Simulation summary

With DFT (r2SCAN), we obtain for migration of the ruthenium interstitial in zinc-blende BAs (net charge 0, unpaired electrons: 2) a 3D migration energy barrier E_m of 2.10 eV.
With DFT (r2SCAN), we obtain for WZrCdO6 (P42nm) an energy offset between the first and second valence bands of 0.19 eV.
Calculations on H_i in wurtzite SiC with the study of a defect in DD-RSH-CAM (with r²SCAN's lattice and size correction) yield a donor level below the CBM (DD-RSH-CAM) of 1.56 eV, a defect acceptor ionization energy E_A − E_V from DD-RSH-CAM of 1.88 eV, a DD-RSH-CAM energy separation between the deepest defect level and the nearer of the VBM and CBM of 1.56 eV and a H⁺ interstitial formation energy for E_F at the top of the valence band (DD-RSH-CAM, chemical potential set by H2 gas) of 1.31 eV.
With r²SCAN+rVV10, we obtain for a random mixed crystal of Mn0.75Mg0.25Se (P63mc) an average volume per atom of 25.1 Å³ per atom.
With DD-RSH-CAM, we obtain for v_Mg in Cd2MgSe2S (Cmc21) (remark: further charges may be stable) a (4+/2+) level relative to the valence band maximum of 0.29 eV, a (4+/2+) level's depth below the conduction band minimum of 2.84 eV, a (2+/0) level relative to the valence band maximum of 1.25 eV, a (2+/0) level's depth below the conduction band minimum of 1.88 eV, a (0/2−) level relative to the valence band maximum of 1.58 eV and a (0/2−) level's depth below the conduction band minimum of 1.55 eV.
With TASK, we obtain for TlInNd2 (P4/mmm) a N(E) within ~0.4 eV of E_F of 2.496 states/eV per atom, a spin polarization ratio near the Fermi energy of 79.24 % and a highest spin moment of any atom of 3.424 μ_B.
With r²SCAN+rVV10, we obtain for C2H6MgO6 (P21/c) a C46 of -3.3 GPa.
Calculations on AlPtU(0001) surface (P-62m) (outermost layer Pt2Al3, subsurface U3Pt) with DFT (r2SCAN) yield an E_vac − E_F of 4.69 eV.
With DFT (r2SCAN), we obtain for the (102) surface of AgBS2 (I-42d) (ending in S over Ag2B2S2, from the bulk band edges) a surface electron affinity of 3.45 eV.
Calculations on electrons in wurtzite ZnSe (P63mc) with HSE06 + SOC yield a Seebeck coefficient at 600 K and a carrier concentration of 1e+18 cm⁻³ of -331 μV/K, a Seebeck coefficient at 600 K and a carrier concentration of 1e+19 cm⁻³ of -151 μV/K and a Seebeck coefficient at 600 K and a carrier concentration of 1e+20 cm⁻³ of -44 μV/K.
Calculations on Fm-3m LiBr(100) on C2/c Li3TaO4(001) with r²SCAN+rVV10 with HSE06 band edges yield a barrier height for holes going from LiBr to Li3TaO4 of 1.18 eV and a barrier height for electrons going from Li3TaO4 to LiBr of 1.16 eV.
Calculations on SnZn5Y6 (Immm) with DFT (r2SCAN) yield an unscreened Drude plasma frequency ħω_p of 2.95 eV, a lowest principal unscreened plasma frequency of 2.62 eV, a lowest-energy plasmon of 12.89 eV, an opaque-surface solar absorptance α_sol of 46 %, a visible light transmittance of a 10 nm film of 23 % and a hyperbolic bandwidth of 0.00 eV.
With r²SCAN+SOC, we obtain for CuAgHf2(110) surface (P4mm) (9.4 Å slab) a N(E) within ~0.2 eV of E_F of 0.601 states/eV per atom.
Calculations on K_Ba in ordered Ba0.5Sr0.5O (R-3m) with r²SCAN with HSE06 band edges (remark: further charges may be stable) yield a number of unpaired electrons (q = 0) of 1 and a number of unpaired electrons (q = -1) of 0.00.
With hybrid DFT (HSE06), we obtain for Sc2Zn2O5 (R3m) a calculated bandgap energy of 4.26 eV.
Calculations on Cu_Zn in Sn2ZnMgAs4 (I-4) with r²SCAN+rVV10, against HSE06's band edges yield an acceptor energy level E_A measured from the top of the valence band of 0.16 eV, a deepest defect transition level, from the nearer of the VBM and CBM of 0.16 eV, a defect luminescence band maximum of 0.76 eV and a classical barrier for nonradiative carrier capture of 2.39 eV.
With r²SCAN+rVV10, we obtain for alpha-V2O5 (Pmmn) (temperature: 300) a phonon thermal conductivity κ_ph in the direction where it is highest, from the Boltzmann equation with r2SCAN at 300 K of 11.00 W m-1 K-1, a mean κ_lat at 300 K with no phonon–isotope scattering (r2SCAN phonon BTE) of 7.00 W m-1 K-1, a 4-phonon to total scattering rate ratio for heat-carrying modes (phonon BTE, r2SCAN, 300 K) of 12.1 %, a phonon mean free path at 50% cumulative lattice thermal conductivity at 300 K (BTE, r2SCAN) of 14.9 nm, a κ_L along a at 300 K (BTE, r2SCAN) of 6.27 W m-1 K-1 and a lattice thermal conductivity along the b axis at 300 K (BTE, r2SCAN) of 11.00 W m-1 K-1. Measurements on V2O5 (Pmmn) find a thermal conductivity of 4.4 W/(m K) (298 K).
With DFT (r2SCAN), we obtain for AlGa5N6 (Cmmm) a lowest q = 0 optical phonon frequency ν_opt (minus sign if imaginary) of 160.3 1/cm, a mean clamped-ion dielectric constant of 6.801 and an isotropically averaged refractive index n(λ → ∞) of 2.608.
With DFT (r2SCAN), we obtain for Zr7Co2Pd2 (Imm2) an average atomic basin volume of zirconium from Bader analysis of 17.2 Å³, an average atomic basin volume of cobalt from Bader analysis of 21.9 Å³ and an average atomic basin volume of palladium from Bader analysis of 25.4 Å³.
Calculations on Sc3Ga4 (Immm) with DFT (r2SCAN) yield a C11 of 84.9 GPa, a C12 of 68.9 GPa, a C13 of 59.1 GPa, a C22 of 185 GPa, a C23 of 37.8 GPa and a C33 of 191 GPa.
With DFT (r2SCAN), we obtain for PtSiS (Pca21) an electron effective mass along the c axis of 0.25 m_0, an electron mass parallel to the a-axis of 0.27 m_0 and an effective electron mass in the b direction of 0.42 m_0.
Calculations on orthorhombic antiperovskite Ba3GeO with r²SCAN+rVV10 yield a n(Ba 5p) per atom summed over filled states of 5.9, an occupied Ba 5p band centre relative to the VBM of -13.77 eV, a n(Ge 4s) per atom summed over filled states of 1.7, an occupied Ge 4s band centre relative to the VBM of -6.98 eV, a n(Ge 4p) per atom summed over filled states of 4.2 and an occupied Ge 4p band centre relative to the VBM of -0.82 eV.
Calculations on W7Ta2 (P-3m1) with optB88-vdW yield a N(E) within ~0.2 eV of E_F of 0.366 states/eV per atom.
Calculations on a-Ge0.29Sb0.2Te0.51 with r²SCAN+rVV10 (remark: a learned potential made the glass; its conductivities tend to be high) yield a κ_min (Cahill-Pohl, 300 K) of 0.27 W m-1 K-1, a Cahill-Pohl lower limit to the thermal conductivity at high T of 0.27 W m-1 K-1, a longitudinal elastic wave speed of 2.41 km/s and a transverse sound speed c_T of 1.30 km/s.
With DFT (r2SCAN), we obtain for PtNi2Ge (P4/mmm) a modulus of rigidity of 86.4 GPa, a Young's modulus of 229 GPa, a Poisson ratio (ν) of 0.33, a calculated density of 12.8 g/cc, a K of 220 GPa and an A^U of 0.21.
Calculations on Ni4Co (I4/m) with DFT (r2SCAN) yield a C11 of 334 GPa, a C12 of 160 GPa, a C13 of 178 GPa, a C33 of 279 GPa, a C44 of 151 GPa and a C66 of 115 GPa.
With rev-vdW-DF2, we obtain for ZrHfSe2Te2 (P2/m) an average volume per atom of 28.3 Å³ per atom.
With r²SCAN with HSE06 band edges, we obtain for C on O's site in ZrO2 (Pca21) (site 4a at 0.13 0.43 0.36) (remark: further charges may be stable) an emission linewidth at 300 K for electron capture by the +3 charge state of 0.70 eV.
With DFT (r2SCAN), we obtain for InZnRhTi (F-43m) an absorption cross section per particle volume (C_abs/V) for a small sphere immersed in water, 400 to 700 nm of 11 μm²/μm³ and an absorption cross section per particle volume (C_abs/V) for a small sphere immersed in water, 700 to 1350 nm of 2.7 μm²/μm³.
With DFT (r2SCAN), we obtain for InMn3C (Pm-3m) a centroid of the Mn-projected phonon DOS of 194 1/cm, a centroid of the In-projected phonon DOS of 123 1/cm and a centroid of the C-projected phonon DOS of 540 1/cm.
Calculations on Cu2CaO2 (I41/amd) with DFT-PBEsol yield an ε(0) of 22.8.
Calculations on InRh4MgSc2 (P4/mmm) with DFT (r2SCAN) yield a C11 of 250 GPa, a C12 of 98.9 GPa, a C13 of 107 GPa, a C33 of 246 GPa, a C44 of 75.1 GPa and a C66 of 68.8 GPa.